Computed values

Ba8Sr8Ca8Mo8O47S (Imm2) by r²SCAN => unit cell volume 2349 Å³, number of atoms in the cell 160
Pd<sub>3</sub>RuSi<sub>8</sub> (Pm-3m, no. 221) by HSE => unit cell volume 184.3 Å³, number of formula units Z 1